HgSi2O5 [Cmm2] was studied in r²SCANh, where its cell volume equals 239.4 Å³ and its number of formula units Z equals 2. ScTa5 [Cmmm] was studied in PET-MAD-S 1.6 (machine-learned potential), where its cell volume (Z = 2) equals 224.2 Å³. Within r2SCAN, HgCd2O3 [C2/m] is found to have a cell volume (12 atoms) of 176.9 Å³. RhOsO4 [Cmmm] was studied in r2SCAN, where its cell volume (Z = 2) equals 126.6 Å³.